Computed values

Q: What does r2SCAN+U+rVV10 give for FeSb2O(O3)F11 in P1?
A: The calculated density is 3.85 g/cm³ and the energy relative to competing phases is 94 meV per atom.

Task: estimate the r2SCAN+rVV10 with HSE06 band edges result for the 1T-TaS2/single-layer phosphorene contact (remark: this method failed a lab check: a barrier's change between two contacts, against spectra).
Answer: Schottky barrier to the conduction band 1.174 eV and Schottky barrier to the valence band 0.343 eV

Q: What does PBEsol give for Au3AgNi2 in #123?
A: The E_form is 0.04 eV atom⁻¹.

Q: What does r2SCAN give for Ca2Rh2As in #43?
A: The shortest Rh–As distance is 2.41 Å and the shortest Ca–Rh distance is 2.95 Å.

Q: What does HSE06 give for La2Ru5Si4 in #69?
A: The calculated energy band gap is 0.00 eV.

Q: What does r2SCAN+rVV10 give for the Ba8Pt3P(01-15) surface in #166 (outermost layer 2 Ba, subsurface PtP and, on the other side, outermost layer 2 Ba, subsurface 2 Pt)?
A: The mean E_surf is 0.41 J/m^2 and the directionally averaged mean tensile surface stress f is 0.2 N/m.

Q: What does PBEsol give for fcc Fe in Fm-3m (-0.5% uniaxial strain along [110])?
A: The DOS near EF (about ±0.2 eV) is 1.611 states/eV per atom, the average electron speed at the Fermi level is 3.786 10⁵ m/s, the spin polarisation near the Fermi level is -8.04 %, the largest atomic spin magnetic moment is 0.384 μ_B, the energy difference ΔE with respect to the unstrained lattice is 0.431 meV per atom and the applied uniaxial stress (σ > 0 for tension) is -2.617 GPa.
Experiment gives unstrained Fe (γ, Fm-3m) an ordered moment of 0.7 μB (for Fe, neutron diffraction).

Task: estimate the r2SCAN result for NaBeP in P63/mmc.
Answer: K0 55 GPa

Q: What does r2SCAN give for Nb4Cr2C3P3 in #15?
A: The mean atoms-in-molecules (AIM) charge on Nb is 1.61 e, the mean atoms-in-molecules (AIM) charge on Cr is 1.16 e, the mean atoms-in-molecules (AIM) charge on C is -1.76 e and the mean atoms-in-molecules (AIM) charge on P is -1.16 e.

Q: What does r2SCAN give for Ba2CmTaO6 in R-3?
A: The convex hull distance ΔE_hull is 0.0 meV per atom, the cohesive energy is 6.64 eV atom⁻¹, the calculated density is 8.45 g/cm³, the net magnetic moment is 0.00 μB per formula unit and the E_form (SOC) is -3.345 eV atom⁻¹.

Task: estimate the r2SCAN result for CaAu10Ga2 in #69.
Answer: interband ε2 at 3 eV 7.0 and interband ε2 at 5 eV 5.1

Task: estimate the r2SCAN result for ordered Hg0.5Zn0.5O in #160.
Answer: cell volume per atom 14.2 Å³ per atom